DFT (PBEsol) run on Ti2Co3Ni2Al3 in P4mm finished: unit-cell volume (10 atoms) = 119.9 Å³, volume per atom = 11.99 Å³
HSEsol run on cubic VRu2Zn in Fm-3m finished: unit-cell volume (16 atoms) = 205.1 Å³
DFT (r2SCAN) run on MoNiP in P-62m finished: unit-cell volume = 109.2 Å³, number of atoms in the cell = 9
PET-OMat-S (machine-learned potential) run on cubic WRh7 in Fm-3m finished: unit-cell volume = 455.2 Å³, number of formula units Z = 4
DFT (PBEsol) run on monoclinic Mg4SSe2Te in C2 finished: unit-cell volume = 1286 Å³, number of formula units Z = 6, volume per atom = 26.78 Å³
DFT (PBEsol) run on trigonal Hg6S4SeTe in P3m1 finished: unit-cell volume (12 atoms) = 330.3 Å³
DFT (r2SCAN) run on cubic LuMg2 in Fd-3m finished: unit-cell volume = 592.8 Å³, number of formula units Z = 8, volume per atom = 24.70 Å³
DFT (r2SCAN) run on orthorhombic TaNbMo in Fmm2 finished: unit-cell volume = 205.8 Å³, number of atoms in the cell = 12
DFT (r2SCAN) run on tetragonal Sc2TiAs3 in I4/mmm finished: unit-cell volume (12 atoms) = 232.7 Å³
DFT (r2SCAN) run on CoPd5Ge3 in Pmm2 finished: unit-cell volume (18 atoms) = 264.8 Å³
PET-OMat-S (machine-learned potential) run on rhombohedral NaBiS2 in R3m finished: unit-cell volume (hexagonal axes, Z = 3) = 299.3 Å³, volume per atom = 24.94 Å³
BLYP run on tetragonal SrIr2In2 in I4/mmm finished: unit-cell volume (Z = 2) = 241.4 Å³